First-principles data

With vdW-DF2, we obtain for diamond cubic Si [#227] a cell volume of 174.2 Å³ and a number of atoms in the cell of 8.
Calculations on FeV(BO₃)₂ [#148] with GGA-PBE yield a cell volume V (hexagonal axes) of 274.8 Å³, a number of formula units Z of 3 and a volume per atom of 9.160 Å³.
With r2SCAN+rVV10, we obtain for VGa₁₅Bi₈P₈ [#5] a unit cell volume (Z = 2) of 1602 Å³.
Calculations on Be2Cd3Se2Te3 [R3m] with PET-OMat-S (machine-learned potential) yield a unit cell volume (hexagonal axes, Z = 3) of 846.9 Å³ and a volume per atom of 28.23 Å³.
With r2SCAN+rVV10, we obtain for Y2PtSn [Fm-3m] a unit cell volume (16 atoms) of 379.5 Å³.
With GGA-PBEsol, we obtain for CuAsS₂ [#62] a unit cell volume of 293.1 Å³, a number of formula units Z of 4 and a volume per atom of 18.32 Å³.
With r2SCANh, we obtain for ZrSn₂₄Ge₇O₄₀ [#1] a volume of the unit cell of 1200 Å³ and a number of atoms in the cell of 72.
Calculations on Zr₂IBr₃ [#187] with r2SCAN+rVV10 yield a volume of the conventional unit cell of 316.2 Å³ and a number of formula units Z of 2.
With GGA-PBEsol, we obtain for LuCo₂As₂ [#139] a volume of the conventional unit cell of 149.2 Å³, a number of atoms in the cell of 10 and a volume per atom of 14.92 Å³.
With GGA-PBEsol, we obtain for Lu₄CNO₂ [#139] a volume of the conventional unit cell (Z = 2) of 208.8 Å³.
Calculations on Fr₂(OH)Br [#11] with r2SCAN+rVV10 yield a volume of the conventional unit cell of 313.6 Å³ and a number of atoms in the cell of 10.
Calculations on Bi₃Ge₃O₁₁ [#201] with r²SCAN yield a volume of the conventional unit cell of 765.7 Å³, a number of atoms in the cell of 68 and a volume per atom of 11.26 Å³.
With r²SCAN, we obtain for Ni2GaO4 [Imma] a unit-cell volume (56 atoms) of 553.3 Å³ and a volume per atom of 9.880 Å³.
With PBE+U, we obtain for LiMn3O6 [Cm] a cell volume V (Z = 2) of 202.4 Å³.
Calculations on Hf₂MoAu [#225] with r²SCAN yield a unit cell volume (16 atoms) of 296.5 Å³.
With optB86b-vdW, we obtain for K₂PdAu₂ [#64] a unit-cell volume (Z = 4) of 520.6 Å³ and a volume per atom of 26.03 Å³.
Calculations on brucite MgH2O2 [P-3m1] with MACE-MPA-0+D3(BJ) (machine-learned potential) yield a cell volume of 39.96 Å³ and a number of atoms in the cell of 5.
Calculations on ordered Mg₀.₇₅Cd₀.₂₅O [#215] with WC yield a unit-cell volume (8 atoms) of 105.1 Å³.
With r²SCAN, we obtain for MgRh₂CoC [#123] a cell volume V of 61.76 Å³ and a number of atoms in the cell of 5.
Calculations on ordered Sc₀.₇₅Al₀.₂₅N [#65] with GGA-PBE yield a conventional cell volume of 173.6 Å³ and a number of atoms in the cell of 16.
Calculations on Sr₄Mo₄O₁₁ [#32] with r²SCAN yield a cell volume V (76 atoms) of 1146 Å³ and a volume per atom of 15.08 Å³.
Calculations on ordered Ca₀.₇₅Sr₀.₂₅O [#65] with GGA-PBEsol yield a volume of the unit cell (16 atoms) of 231.3 Å³ and a volume per atom of 14.46 Å³.
Calculations on In₂MnZr₂S₆ [#12] with MACE-MPA-0 (machine-learned potential) yield a cell volume of 534.5 Å³ and a number of atoms in the cell of 22.
Calculations on CaPdRuGe₂ [#119] with r²SCAN yield a unit cell volume of 181.6 Å³ and a number of formula units Z of 2.
Calculations on Mg3Hg2ZnSe6 [P3m1] with r²SCAN yield a volume of the conventional unit cell of 321.1 Å³ and a number of atoms in the cell of 12.
With PET-OMAD-S (machine-learned potential), we obtain for ZnF₂ [#225] a volume of the conventional unit cell (12 atoms) of 124.5 Å³ and a volume per atom of 10.38 Å³.
Calculations on C₈H₁₂NNaO₁₀ [#2] with r2SCAN+rVV10 yield a volume of the unit cell (64 atoms) of 597.1 Å³.
Calculations on CuInSe₂ [#10] with r2SCAN+rVV10 yield a conventional cell volume (16 atoms) of 385.6 Å³ and a volume per atom of 24.10 Å³.
With MACE-MPA-0 (machine-learned potential), we obtain for Fe₂PtPdNi₄ [#123] a volume of the conventional unit cell of 100.1 Å³, a number of atoms in the cell of 8 and a volume per atom of 12.51 Å³.
Calculations on TiZrCrMo₃ [#160] with HSE yield a unit cell volume (hexagonal axes) of 296.4 Å³ and a number of formula units Z of 3.
With MACE-MPA-0 (machine-learned potential), we obtain for ZrSiO₄ [#26] a cell volume V (Z = 2) of 215.2 Å³.
Calculations on ordered Cd₀.₈Zn₀.₂O [#139] with DFT-LDA yield a unit cell volume (20 atoms) of 243.1 Å³.